formula, symmetry, method, E_form [eV per atom]
Cd2O4Pt, Pbam, HSE06, -0.9
NdNi4Th, P6/mmm, PBEsol, -0.3